DFT results

crystal & space group & case & method & remark & result \\
\hline
hexagonal SnCuY₃S₇ & No. 173 & - & r²SCAN + SOC & - & undoped Seebeck coefficient with scattering by density of states (900 K) -771 μV/K \\
Ba2Sr3In6 & P-6m2 & - & DFT-r2SCAN & - & shear modulus 15.3 GPa; Young's modulus 39.2 GPa; Poisson ratio 0.28; density 5.34 g/cm³; hydrostatic bulk modulus 30.3 GPa; universal anisotropy index 0.22 \\
TaZrMn4 & F-43m & on the lattice of HfZrMn4 & DFT-HSE06 & doubtful & lowest optical phonon at the zone centre (negative if imaginary) 91.17 cm⁻¹ \\
Mn2VO6 & P42/mnm & at 300 K & r²SCAN+U & - & median free path (heat carriers) 69 nm; median speed (heat carriers) 5.0 km/s; median lifetime (heat carriers) 11 ps \\
triclinic C₁₄H₁₂F₃NO₄ & No. 2 & - & r²SCAN + SOC & - & valence spin splitting 0.00 meV; valence spin splitting coefficient α 0.00 eV Å; conduction spin splitting 0.00 meV; conduction spin splitting coefficient α 0.00 eV Å \\
orthorhombic W₃Mo & No. 63 & - & HLE17 & - & density of states within about 0.2 eV of the Fermi level 0.563 states/eV per atom \\
Ta2Sn3S6Se4 & P3m1 & - & r²SCAN+rVV10 & - & volume 22.8 Å³/atom \\
L12 Ni₃Ge & - & - & DFT-r2SCAN & - & computed band gap 0.00 eV \\
tetragonal In₄MnCdSe₈ & No. 81 & - & r²SCAN+rVV10 & - & electron mass (in the ab plane) 0.17 m_e; electron mass (along c) 0.20 m_e \\
tetragonal Pd₅CdAs & No. 123 & - & DFT-r2SCAN & - & volume 16.1 Å³/atom \\
tetragonal AlAgY₂ & No. 123 & - & DFT-r2SCAN & - & states at the Fermi level per eV per atom of its element (Y 4d) 0.75; states at the Fermi level per eV per atom of its element (Ag 4d) 0.071; states at the Fermi level per eV per atom of its element (Al 3p) 0.33 \\
triclinic HfTlPS₅ & No. 2 & - & r²SCAN+rVV10 & - & electrons per atom (filled shells, Tl 6s) 2.0; band centre from the valence band top (filled shells, Tl 6s) -3.63 eV; electrons per atom (filled shells, Tl 6p) 0.8; electrons per atom (filled shells, Hf 5d) 2.6; electrons per atom (filled shells, P 3p) 2.8; electrons per atom (filled shells, S 3p) 4.5 \\